DFT results

Task: estimate the PET-OMAD-S (machine-learned potential) result for YMg₅ in Cmmm.
Answer: lowest optical phonon frequency at Γ (imaginary shown as negative) 136.5 cm⁻¹

Q: What does r²SCAN give for TlSbF₄ in C2 ((001) biaxial strain, ε = -2%)?
A: The lowest optical phonon frequency at Γ (imaginary shown as negative) is 44.14 cm⁻¹.

Task: estimate the HSE06 result for MgO₂ in Pa3̄ ((001) biaxial strain, ε = -1.5%).
Answer: lowest optical phonon frequency at Γ (imaginary shown as negative) 223.7 cm⁻¹

Task: estimate the PBEsol result for Bi₂CsF₇ in Cmmm (+1.5% [001] uniaxial strain, lateral dimensions fixed).
Answer: lowest optical phonon frequency at Γ (imaginary shown as negative) -53.10 cm⁻¹

Q: What does rigid-ion Morse (force field) give for Zr₃Zn₂O₈ in C2/m?
A: The lowest optical phonon frequency at Γ (imaginary shown as negative) is 99.90 cm⁻¹.

Task: estimate the PBEsol result for Al₄AsSe₃ in I4/mmm.
Answer: lowest optical phonon frequency at Γ (imaginary shown as negative) 83.43 cm⁻¹

Task: estimate the r²SCAN result for Al₂GaBAs₄ in Pmm2.
Answer: lowest optical phonon frequency at Γ (imaginary shown as negative) 79.04 cm⁻¹, Tr(κL)/3 at 300 K 32.41 W/m-K and orientation-averaged phonon thermal conductivity at 300 K for isotopically pure material 32.87 W/m-K

Q: What does SevenNet-0+D3(BJ) (machine-learned potential) give for downeyite (SeO₂) (shear strain of +1.5% between the [110] and [001] directions)?
A: The lowest optical phonon frequency at Γ (imaginary shown as negative) is 30.40 cm⁻¹.

Q: What does LDA give for MoNb₃ in Fm3̄m?
A: The lowest optical phonon frequency at Γ (imaginary shown as negative) is 195.3 cm⁻¹.

Q: What does PET-OMat-S (machine-learned potential) give for Al₅Hf in Cmmm (+2% [001] uniaxial strain, lateral dimensions fixed)?
A: The lowest optical phonon frequency at Γ (imaginary shown as negative) is 149.9 cm⁻¹.

Q: What does PET-OMat-S+D3(BJ) (machine-learned potential) give for VNO₂F₆ in Cmmm?
A: The lowest optical phonon frequency at Γ (imaginary shown as negative) is 56.13 cm⁻¹.

Task: estimate the EAM (force field) result for AlNi₅ in Cmmm (-3% strain applied along the [001] axis).
Answer: lowest optical phonon frequency at Γ (imaginary shown as negative) 184.4 cm⁻¹